DFT results

When the Ca-Cu-Zn compound Ca₃Cu₂Zn₃ (Cmcm) is calculated with r²SCAN, the Cu-site Vzz is 1.93 ×10²¹ V/m², the ηQ(Cu) is 0.02, the magnitude of CQ(Cu) is 10.2 MHz and the highest zero-field quadrupole resonance frequency of the Cu nuclei is 5.12 MHz. We ran Slack's formula on r2SCAN+rVV10's elastic constants on ordered CaTe₀.₂₅Se₀.₇₅ (R3m) and found that its phonon thermal conductivity at T = 300 K (Slack model) is 0.061 W m-1 K-1. When L12 Ni₃Al (+1.2% isotropic strain within the (110) plane) is calculated with SOGGA, the lowest optical phonon frequency at Γ (imaginary shown as negative) is 211.9 1/cm. When Nb3Co5B2 (P4/mbm) is calculated with r²SCAN, the Nb 4d projected DOS at the Fermi level (states/eV per Nb atom) is 0.90, the Co 3d projected DOS at the Fermi level (states/eV per Co atom) is 0.38 and the B 2p projected DOS at the Fermi level (states/eV per B atom) is 0.24. When YPt2Zn9 (I41/amd) is calculated with r²SCAN, the average net Bader charge per Y atom is 1.71 e, the average net Bader charge per Pt atom is -1.25 e and the average net Bader charge per Zn atom is 0.09 e. We ran r2SCAN+U on sodium thallium uranium chloride (Na₂TlUCl₆) (R3) and found that its separation of the two highest valence bands in the VBM spin channel is 0.00 eV and its separation of the valence-band edges of the two spin channels is 2.40 eV. We ran r²SCAN on the La-Al compound La₃Al₅ (Cmcm) and found that its resistivity × MFP, worst axis is 41.8 ×10⁻¹⁶ Ω m². We ran r2SCAN+U on monoclinic TiO (C2/m) (at a temperature of 300 K) and found that its cubic-to-harmonic force ratio in percent at classical thermal displacements is 14, its 100 × τ_4ph⁻¹/τ_total⁻¹ for heat-carrying modes is 3 and its 100 × κC/(κP + κC) is 1. We ran r2SCAN+rVV10 on P3221 SiO2(10-10) on Pm-3m LaAlO3(110) and found that its minimum distance across the interface d_min is 1.60 Å. When copper mercury gallium sulfide (CuHg₂GaS₄) (I4̄) is calculated with HSE, the computed Eg^dir is 1.020 eV and the hole effective mass (harmonic mean over directions) is 0.295 m_e. When InAs(110)/InGaSb₂(100) [zincblende (110)], coincidence cell 3 is calculated with HSE (remark: this method missed its lab check), the ΔEv (InAs relative to InGaSb₂) is -0.70 eV and the ΔEc (InAs relative to InGaSb₂) is -0.53 eV. We ran r2SCAN+rVV10 on amorphous In31Sn27Ga23Zn19 oxide (remark: a learned potential made the glass; this method failed its lab check; its conductivities tend to be low) and found that its κAF at 600 K is 0.913 W m-1 K-1.